lanthanum palladium silicide (La2PdSi3) (Imm2)
functional: r2SCAN
L* value: 75
a*: -2
b* (CIELAB color): 3
C* value in CIELAB color space: 4

Y6CoS4 (Cmcm)
functional: r2SCAN
4d orbital population per Y atom (occupied states): 2.1
occupied Y 4d band centre relative to EF: -2.89 eV
3d orbital population per Co atom (occupied states): 7.7
occupied Co 3d band centre relative to EF: -2.07 eV
3p orbital population per S atom (occupied states): 4.6
occupied S 3p band centre relative to EF: -5.35 eV

rock-salt MgO, Mg-site Ga paired with Mg-site Li
functional: r2SCAN
lowest obtained energy ΔE_min at 4.21 Å defect spacing and charge 0, measured from the closest-pair configuration: -0.01 eV

C8H5CrNO3 (P21/c)
functional: r²SCAN+rVV10 shifted to the HSE06 gap
zero-frequency electronic refractive index: 1.94
optical dielectric constant: 3.75
refractive index at a wavelength of 589 nm: 2.02
birefringence Δn at long wavelengths: 0.061
birefringence at 589 nm: 0.095
νd: 15